First-principles data

MS2 gives NbHf2CN2 (I4mm) an average DOS within approximately ±0.2 eV of the Fermi level of 0.296 states/eV per atom.
HSE12 predicts that AlInCu2Se4(100) surface (I-42m) (5.7 Å thick) has a calculated smallest direct gap of 2.034 eV.
r²SCAN predicts that NiFeMn2N (P4/mmm) (remark: metallic, and in good metals electrons carry most of the heat) has a bulk-to-shear modulus ratio of 1.75, a longitudinal wave speed c_L of 6.60 km/s, a transverse sound velocity of 3.76 km/s, a v_m of 4.18 km/s, a Debye temperature θ_D of 550 K and a κ_L,min of 1.5 W/m·K.
r²SCAN with HSE06 band edges predicts that F substituting for O in SnHfO4 (Cmmm) (4h site at (0.2, 0, 0.5)) (remark: further charges may be stable) has an unpaired electron count at charge +1 of 0.00 and an unpaired electron count at charge 0 of 1.